Calculated properties

r²SCAN predicts that Fe2ZrSi2 [I4/mmm, #139] has a formation energy of -0.56 eV per atom.

r²SCAN predicts that glassy 26.6Al2O3·41.8SiO2·31.6SrO (remark: a learned potential made the glass) has a static dielectric constant of 8.154.

r²SCAN predicts that SnIrPa [F-43m, #216] has a mean Bader charge (Pa) of 1.71 e, a mean Bader charge (Ir) of -1.75 e and a mean Bader charge (Sn) of 0.04 e.

r²SCAN gives Gd3RbF10 [P63mc, #186] a largest spin moment within a sphere of 6.86 μB, a mean spin splitting in the top 1 eV of filled states of 0.002 eV and a mean spin splitting in the bottom 1 eV of empty states of 0.00 eV.

r2SCAN+rVV10 gives scandium dioxide [I41/amd, #141] a volume of 13.8 Å³ per atom.

r²SCAN gives Cu12Sb4S13 [I-43m] a band centre from the Fermi level (filled shells, S 3p) of -3.90 eV.

HSE06 + SOC predicts that SnSb2Te4 [R-3m, #166] has a undoped Seebeck coefficient (a, 300 K) of -7 μV/K, a undoped Seebeck coefficient (a, 600 K) of 45 μV/K, a undoped Seebeck coefficient (a, 900 K) of 49 μV/K, a undoped Seebeck coefficient (c, 300 K) of 184 μV/K, a undoped Seebeck coefficient (c, 600 K) of 348 μV/K and a undoped Seebeck coefficient (c, 900 K) of 278 μV/K.

r2SCAN with HSE06 band edges gives interstitial Sc (Sc_i) in calcite-type scandium borate [R-3c, #167] (in the growth limit that most favours this defect) a formation energy with Fermi level at valence band top (charge +3) of -7.43 eV, a formation energy with Fermi level at valence band top (charge +2) of -3.09 eV, a formation energy with Fermi level at valence band top (charge 0) of 8.00 eV and a formation energy with Fermi level at valence band top (charge -1) of 13.57 eV.

r2SCAN+rVV10 gives CrInSe3 [Pnma, #62] an electrons per atom (filled shells, In 5s) of 1.0, a band centre from the valence band top (filled shells, In 5s) of -6.09 eV, an electrons per atom (filled shells, In 5p) of 1.6, an electrons per atom (filled shells, Cr 3d) of 4.7, a band centre from the valence band top (filled shells, Cr 3d) of -1.91 eV and an electrons per atom (filled shells, Se 4p) of 4.5.

r2SCAN + SOC gives Rh3FeV2 [Cmmm, #65] a spin magnetisation of 0.09 T.

r2SCAN+U+rVV10 gives Rb3KMn2Cl9 [P-3m1] a magnetisation of 0.25 T and a spin polarisation at Fermi level of 100 %.

r2SCAN+SOC gives Sc2Y2Ge2N [I4/mmm, #139] (remark: doubtful: it includes the strain energy of another functional's geometry) a formation energy of -1.36 eV per atom.

GGA-PBEsol gives Al3Ta2 [P4/m, #83] a phonon-limited resistivity at 300 K of 26.0 μΩ cm.

r2SCAN+rVV10 gives C12H12Cl4Cu2N6 (001) [C2/c, #15] (top layer H, then CH, H (out of CuH), C (out of C2H), C, Cl, N, C (out of CCl), CH (out of C2H), Cu (out of CuH), C and NH2Cl, from the bulk band edges) a surface electron affinity of 3.93 eV.

r2SCAN+rVV10 gives C5H4CoNO3P [P21/c, #14] a bulk modulus of 25 GPa.

r²SCAN predicts that AlGaCu2Sr [P4/nmm, #129] has a quadrupole coupling size (Ga) of 15.4 MHz, a highest NQR line (Ga) of 7.71 MHz, a field gradient Vzz (Al) of 0.38 ×10²¹ V/m², a field gradient's asymmetry (Al) of 0.00, a quadrupole coupling size (Al) of 1.36 MHz and a highest NQR line (Al) of 0.408 MHz.